Simulation summary

compound  space group  theory  E_hull [meV atom⁻¹]  atomisation energy per atom [eV atom⁻¹]  DOS(E_F) [per eV per atom]  unrenormalised electronic heat capacity coefficient [mJ/(mol K²)]  mass density [g/cm^3]
La2Rh2Ga3  C2/m  r²SCAN  61  4.71  0.61  10.01  8.01